Calculated properties

r²SCAN with HSE06 band edges predicts that the Al(Zn) defect in BiZn2VO6 in P-1, no. 2 (2i position, fractional coordinates 0.28, 0.91, 0.59) (remark: further charges may be stable) has a full width at half maximum of the emission band at 300 K for hole capture at charge 0 of 0.61 eV.
r²SCAN gives VRhP in Pnma, no. 62 an energy above the convex hull of 0.0 meV atom⁻¹, a cohesive energy of 5.41 eV atom⁻¹ and a ρ_calc of 7.71 g/cm3.